Calculated properties

crystal; space group; method; result
Rb3LiOsO4; C2/c; r2SCAN; "energy above hull 0.0 meV/atom; cohesive energy 4.13 eV/atom; density 5.25 g/cm³; formation energy with spin-orbit coupling -1.543 eV/atom"
Ag₂Ta₄O₁₁; R-3c; r2SCAN; "strongest Raman line 505 cm-1; strongest Raman line percent of area 20; strongest Raman line efficiency 270 ×10⁻⁹ per cm per sr; total Raman efficiency 1300 ×10⁻⁹ per cm per sr; mean electronic permittivity 5.52"